Simulation summary

Q: What does PBE give for CrMnSb2 (P-3m1)?
A: The unit cell volume is 80.53 Å³, the number of formula units Z is 1 and the volume per atom is 20.13 Å³.

Task: estimate the r2SCAN result for NaLi2As (Fm-3m).
Answer: unit cell volume (Z = 4) 259.3 Å³ and volume per atom 16.21 Å³

Q: What does r²SCAN+D3 give for NdB4 (P4/mbm)?
A: The unit cell volume is 213.6 Å³ and the number of atoms in the cell is 20.

Task: estimate the rev-vdW-DF2 result for Zr2Se5S (Pm, No. 6).
Answer: unit cell volume 186.7 Å³ and number of formula units Z 1